Simulation summary

1. BiLa7S5 [No. 63]: r2SCAN+rVV10 number of electrons per f.u. not assigned to any atom 0.02
2. Y5Si2Sb [I4/mcm]: r2SCAN number of electrons per f.u. not assigned to any atom 0.26
3. Au2Ho5Sb [No. 140]: r2SCAN number of electrons per f.u. not assigned to any atom 0.12
4. AsPd2Sc5 [No. 140]: r2SCAN number of electrons per f.u. not assigned to any atom 0.28